niocalite (Ca7NbSi4O17F), V_O center, 2a (0.64, 0.27, 0.18), allowed μ_i giving the lowest defect ΔH_f by r2SCAN with HSE06 band edges (remark: further charges may be stable) → defect formation energy with E_F halfway between the VBM and CBM 0.34 eV
orthorhombic-I ZrO2 [Pbca], interstitial Zr, in the growth that favours it most by r2SCAN with HSE06 band edges (remark: further charges may be stable) → defect formation energy with E_F halfway between the VBM and CBM 1.36 eV
LaAs2 [Cc], S on As's site, site 4a at 0.2 0.38 0.1, in the growth that favours it most by r2SCAN with HSE06 band edges (remark: further charges may be stable) → defect formation energy with E_F halfway between the VBM and CBM 0.51 eV
ScInS3 [Cmc21], Sn on In's site, in the growth that favours it most by r2SCAN+rVV10 with HSE06 band edges → defect formation energy with E_F halfway between the VBM and CBM 0.29 eV
La3ONS2 [C2/m], F on O's site, in the growth that favours it most by r2SCAN with HSE06 band edges (remark: further charges may be stable) → defect formation energy with E_F halfway between the VBM and CBM -1.06 eV
silicon carbide [P3m1], Ti_Si center, 1b site (1/3, 2/3, 0.6), under the growth conditions most favorable for the defect by r2SCAN with HSE06 band edges → defect formation energy with E_F halfway between the VBM and CBM 2.35 eV
CuPt-ordered Ga2AsP, C_As center, in the growth limit that most favours this defect by r2SCAN with HSE06 band edges → defect formation energy with E_F halfway between the VBM and CBM 1.14 eV
TaO(PO4) [Pnma], Ta vacancy, in the growth that favours it most by r2SCAN with HSE06 band edges (remark: further charges may be stable; By its imaginary polar vibration the perfect crystal would distort at 0 K, and these numbers are for the undistorted form) → defect formation energy with E_F halfway between the VBM and CBM 8.30 eV
CuAu-ordered InGaP2, C_P center, in the growth limit that most favours this defect by r2SCAN with HSE06 band edges → defect formation energy with E_F halfway between the VBM and CBM 1.96 eV
cadmium zinc selenide (CdZn3Se4) [Amm2], F_Se center, Wyckoff site 2b, x = 0.5, y = 0, z = 0.86, growth conditions minimizing the defect formation energy by r2SCAN+rVV10 with HSE06 band edges → defect formation energy with E_F halfway between the VBM and CBM 0.67 eV
barium bismuth indium selenide (Ba2BiInSe5) [Cmc2_1], Ho_Bi center, in the growth limit that most favours this defect by r2SCAN+rVV10 with HSE06 band edges → defect formation energy with E_F halfway between the VBM and CBM -0.05 eV
cesium rubidium indium phosphide (Cs2RbInP2) [Ibam], Ba_Cs center, in the growth limit that most favours this defect by r2SCAN+rVV10 with HSE06 band edges → defect formation energy with E_F halfway between the VBM and CBM 0.58 eV
SiAs4Se8 [F-43m], V_Si center, in the growth limit that most favours this defect by r2SCAN+rVV10 with HSE06 band edges → defect formation energy with E_F halfway between the VBM and CBM 0.06 eV
calcium aluminum phosphide (Ca3Al2P4) [C2/c], Al_P center, Wyckoff position 8f (0.11, 0.33, 0.48), at the chemical potential limit most favorable to the defect by r2SCAN with HSE06 band edges (remark: further charges may be stable) → defect formation energy with E_F halfway between the VBM and CBM 2.33 eV
barium aluminum telluride (BaAl2Te4) [P4/nbm], H_i center, in the growth limit that most favours this defect by r2SCAN+rVV10 with HSE06 band edges → defect formation energy with E_F halfway between the VBM and CBM 1.97 eV
chalcopyrite silver aluminum disulfide [I-42d], V_Ag center, in the growth limit that most favours this defect by r2SCAN with HSE06 band edges (remark: further charges may be stable) → defect formation energy with E_F halfway between the VBM and CBM -0.10 eV
Al3BC3 [P63cm], C vacancy, site 6c at 0.33 0 0.02, in the growth that favours it most by r2SCAN with HSE06 band edges (remark: further charges may be stable) → defect formation energy with E_F halfway between the VBM and CBM 2.96 eV
Bi4SeS5 [C2/m], Se vacancy, in the growth that favours it most by r2SCAN+rVV10 with HSE06 band edges (remark: further charges may be stable) → defect formation energy with E_F halfway between the VBM and CBM 0.65 eV
Ag2CdSiSe4 [I-42m], V_Cd center, in the growth limit that most favours this defect by r2SCAN+rVV10 with HSE06 band edges (remark: further charges may be stable) → defect formation energy with E_F halfway between the VBM and CBM 0.64 eV
zinc-blende magnesium sulphide, F_S center, in the growth limit that most favours this defect by r2SCAN with HSE06 band edges → defect formation energy with E_F halfway between the VBM and CBM 0.75 eV
Y(CN2)F [P2_1/m], Zr_Y center, in equilibrium with the host's decomposition products by r2SCAN with HSE06 band edges → defect formation energy with E_F halfway between the VBM and CBM 1.90 eV
Zn2MoO4(TeO3) [P2_1], Li_Zn center, 2a (0.02, 0, 0.26), allowed μ_i giving the lowest defect ΔH_f by r2SCAN with HSE06 band edges → defect formation energy with E_F halfway between the VBM and CBM 0.49 eV
GaTeCl [Pnnm], interstitial Cl, in the growth that favours it most by r2SCAN+rVV10 with HSE06 band edges → defect formation energy with E_F halfway between the VBM and CBM 1.49 eV
K3AlAs2 [P-1], C on As's site, site 2i at 0.37 0.28 0.65, in the growth that favours it most by r2SCAN+rVV10 with HSE06 band edges (remark: further charges may be stable) → defect formation energy with E_F halfway between the VBM and CBM 2.80 eV
copper indium zirconium selenide (CuInZrSe3) [Cmcm], V_Cu center, in the growth limit that most favours this defect by r2SCAN with HSE06 band edges → defect formation energy with E_F halfway between the VBM and CBM 0.28 eV
kesterite Ag2ZnGeSe4, V_Ag center, 2c site (0, 0.5, 0.25), most favorable growth conditions for this defect by r2SCAN with HSE06 band edges → defect formation energy with E_F halfway between the VBM and CBM 0.19 eV
strontium titanium oxide [Imma], Li_Sr center, in the growth limit that most favours this defect by r2SCAN with HSE06 band edges (remark: By its imaginary polar vibration the perfect crystal would distort at 0 K, and these numbers are for the undistorted form) → defect formation energy with E_F halfway between the VBM and CBM 1.11 eV
strontium zinc arsenide (Sr2Zn2As3) [C2/m], Te_As center, 4i, frac. coords. 0.35 0 0.71, growth conditions minimizing the defect's E_form by r2SCAN with HSE06 band edges → defect formation energy with E_F halfway between the VBM and CBM 1.35 eV
hafnium palladium aluminum antimonide (Hf2Pd2AlSb) [I-42d], Sn_Sb center, in the growth limit that most favours this defect by r2SCAN with HSE06 band edges → defect formation energy with E_F halfway between the VBM and CBM 0.42 eV
CaAl2Si2-type BaMg2As2 [P-3m1], Ba_Mg center, in the growth limit that most favours this defect by r2SCAN+rVV10 with HSE06 band edges → defect formation energy with E_F halfway between the VBM and CBM 1.70 eV
boron carbide [Cm], V_B center, 2a (0.69, 0, 0.81), allowed μ_i giving the lowest defect ΔH_f by r2SCAN with HSE06 band edges (remark: further charges may be stable) → defect formation energy with E_F halfway between the VBM and CBM 0.97 eV
zinc telluride [P6_3mc], Te_Zn center, 2b site (1/3, 2/3, 0.75), under the growth conditions most favorable for the defect by r2SCAN+rVV10 with HSE06 band edges (remark: further charges may be stable) → defect formation energy with E_F halfway between the VBM and CBM 1.79 eV